[r2SCAN] Sc₂Mn₃Si [P6₃/mmc]: formation energy relative to the convex hull = 39 meV/atom, atomization energy per atom = 4.11 eV/atom, Fermi-level density of states = 0.73 per eV per atom, bare electronic specific heat coefficient γ = 10.26 mJ/(mol K²), calculated density = 4.86 g/cm3
[r2SCAN] Sr₂CuGa₇ [P-4m2]: formation energy relative to the convex hull = 9 meV/atom, atomization energy per atom = 3.18 eV/atom, Fermi-level density of states = 0.27 per eV per atom, bare electronic specific heat coefficient γ = 6.3 mJ/(mol K²), calculated density = 5.97 g/cm3
[r2SCAN] V₃Ru₂Ga₂ [R-3m]: formation energy relative to the convex hull = 16 meV/atom, atomization energy per atom = 5.04 eV/atom, Fermi-level density of states = 0.28 per eV per atom, bare electronic specific heat coefficient γ = 4.55 mJ/(mol K²), calculated density = 8.66 g/cm3
[r2SCAN] Ti4CoSn [P4/mcc]: formation energy relative to the convex hull = 215 meV/atom, atomization energy per atom = 4.60 eV/atom, Fermi-level density of states = 1.01 per eV per atom, bare electronic specific heat coefficient γ = 14.34 mJ/(mol K²), calculated density = 5.97 g/cm3, formation energy with SOC = -0.151 eV/atom
[r2SCAN] La₈Ge₅Se [I-4]: formation energy relative to the convex hull = 27 meV/atom, atomization energy per atom = 4.93 eV/atom, Fermi-level density of states = 0.72 per eV per atom, bare electronic specific heat coefficient γ = 23.7 mJ/(mol K²), calculated density = 6.31 g/cm3
[PBEsol+DMFT] TiIrSi [P-62m]: electronic specific-heat coefficient γ = 6.255 mJ/(mol K²)
[r2SCAN] MnNi₄Sb [C2/m]: formation energy relative to the convex hull = 104 meV/atom, atomization energy per atom = 4.18 eV/atom, Fermi-level density of states = 0.50 per eV per atom, bare electronic specific heat coefficient γ = 7.08 mJ/(mol K²), calculated density = 9.14 g/cm3, formation energy with SOC = -0.114 eV/atom
[r²SCAN with the coupling to phonons] Ti₂AlN MAX phase: Sommerfeld constant γ from r2SCAN = 5.51 mJ/(mol K²); vs experimental value: Sommerfeld coefficient = 5.92 mJ/(mol K²) (MAX phase, low-temperature heat capacity)
[PET-OMAD-S (machine-learned potential)] Hf₃WC₄ [Pm-3m]: frequency of the lowest Γ-point optical mode (negative values denote imaginary frequencies) = 129.1 1/cm, average linear CTE at room temperature = 6.889 ppm/K, Grüneisen parameter at room temperature = 1.963, constant-pressure heat capacity at room temperature = 152.80 J/(mol K), S_298.15 = 167.68 J/(mol K)
[PBEsol+DMFT] TaTiSi2C4 [P3m1]: electronic specific-heat coefficient γ = 5.856 mJ/(mol K²)
[PBEsol+DMFT] Ni₄TiGe₃ [Im-3m]: electronic specific-heat coefficient γ = 21.336 mJ/(mol K²)
[r2SCAN] LaZn [Cmcm]: formation energy relative to the convex hull = 41 meV/atom, atomization energy per atom = 2.99 eV/atom, Fermi-level density of states = 0.93 per eV per atom, bare electronic specific heat coefficient γ = 4.40 mJ/(mol K²), calculated density = 6.30 g/cm3
[r2SCAN] CaPdTe [P6₃mc]: formation energy relative to the convex hull = 79 meV/atom, atomization energy per atom = 4.02 eV/atom, Fermi-level density of states = 0.004 per eV per atom, bare electronic specific heat coefficient γ = 0.027 mJ/(mol K²), calculated density = 6.30 g/cm3, formation energy with SOC = -1.194 eV/atom
[r2SCAN] ZrNiPdAl [P-3m1]: formation energy relative to the convex hull = 9 meV/atom, atomization energy per atom = 5.25 eV/atom, Fermi-level density of states = 0.63 per eV per atom, bare electronic specific heat coefficient γ = 5.88 mJ/(mol K²), calculated density = 7.44 g/cm3
[r²SCAN+rVV10] Y2MgP [R-3m]: formation energy relative to the convex hull = 126 meV/atom, atomization energy per atom = 4.38 eV/atom, Fermi-level density of states = 0.59 per eV per atom, bare electronic specific heat coefficient γ = 5.56 mJ/(mol K²), calculated density = 3.56 g/cm3
[r2SCAN] Mg₂IrPd [Fm-3m]: formation energy relative to the convex hull = 39 meV/atom, atomization energy per atom = 4.19 eV/atom, Fermi-level density of states = 0.35 per eV per atom, bare electronic specific heat coefficient γ = 3.32 mJ/(mol K²), calculated density = 9.56 g/cm3, formation energy with SOC = -0.506 eV/atom